DFT results

At the r²SCAN+rVV10 level, GaNi2Ca (space group P6_3/mmc) shows a calculated density of 5.38 g/cc, an energy above the lowest-energy combination of other phases of 18 meV atom⁻¹, a cohesive energy of 4.13 eV atom⁻¹ and a N(EF) of 0.58 per eV per atom.
At the DFT (r2SCAN) level, TiCu2Rb2Se4 (space group P222) shows a calculated density of 4.75 g/cc, an energy above the lowest-energy combination of other phases of 27 meV atom⁻¹ and a cohesive energy of 3.77 eV atom⁻¹.
At the r²SCAN+rVV10 level, LaICl3 (space group P2_1/m) shows a calculated density of 4.06 g/cc and a cohesive energy of 4.16 eV atom⁻¹.
At the r²SCAN+rVV10 level, BiNaO2 (space group Cc) shows a calculated density of 7.23 g/cc, an energy above the lowest-energy combination of other phases of 35 meV atom⁻¹ and a cohesive energy of 3.83 eV atom⁻¹.
According to DFT (r2SCAN), ZnLi2SiO4 (space group I-42m) has a calculated density of 3.56 g/cc, an energy above the lowest-energy combination of other phases of 15 meV atom⁻¹ and a cohesive energy of 5.06 eV atom⁻¹.
According to DFT (r2SCAN), spinel MgY2Se4 has a calculated density of 4.38 g/cc, an energy above the lowest-energy combination of other phases of 2 meV atom⁻¹ and a cohesive energy of 4.86 eV atom⁻¹.
At the DFT (r2SCAN) level, AlCuTe2 (space group I-42d) shows a calculated density of 5.24 g/cc, an energy above the lowest-energy combination of other phases of -35 meV atom⁻¹ and a cohesive energy of 3.43 eV atom⁻¹. In experiments on it, the density is 5.5 g/cm³ (chalcopyrite).
At the DFT (r2SCAN) level, Al3Ir4Mg (space group I4/mmm) shows a calculated density of 13.33 g/cc, an energy above the lowest-energy combination of other phases of -6 meV atom⁻¹, a cohesive energy of 6.07 eV atom⁻¹ and a N(EF) of 0.14 per eV per atom.
According to DFT (r2SCAN), Al4NiGd (space group Cmcm) has a calculated density of 5.22 g/cc, an energy above the lowest-energy combination of other phases of -1 meV atom⁻¹, a cohesive energy of 4.41 eV atom⁻¹ and a N(EF) of 0.32 per eV per atom.
According to DFT (PBEsol), SiPt (space group Pmma) has a calculated density of 13.00 g/cc, an avg. NN distance rNN of 2.531 Å, a lattice constant a of 4.718 Å, a lattice constant b of 2.829 Å, a cell length c of 4.272 Å and an average of the 12 shortest interatomic distances from the Si site of 2.744 Å. As measured, SiPt (MnP type, Pnma) has a density of 12.394 g/cm³ (X-ray density).
At the r²SCAN+rVV10 level, Ga2Fe2S5 (space group R-3m) shows a calculated density of 4.01 g/cc and a cohesive energy of 4.12 eV atom⁻¹.
According to r²SCAN+rVV10, Hg3BO3F (space group R3m) has a calculated density of 10.39 g/cc and a cohesive energy of 3.50 eV atom⁻¹.
According to DFT-LDA, SnZrCu2 (space group P6_3/mmc) has a calculated density of 8.75 g/cc and a N(EF) of 0.22 per eV per atom.
At the r²SCAN+rVV10 level, ordered SnTe0.5Se0.5 (space group P2_1/m) shows a calculated density of 6.16 g/cc, an energy above the lowest-energy combination of other phases of 30 meV atom⁻¹ and a cohesive energy of 3.36 eV atom⁻¹.
According to r²SCAN+U, LaBiCo2O6 (space group P4mm) has a calculated density of 7.09 g/cc and an energy above the lowest-energy combination of other phases of 115 meV atom⁻¹.
According to DFT (r2SCAN), Nb4Ba5O15 (space group P-3m1) has a calculated density of 6.24 g/cc, an energy above the lowest-energy combination of other phases of -42 meV atom⁻¹ and a cohesive energy of 6.48 eV atom⁻¹.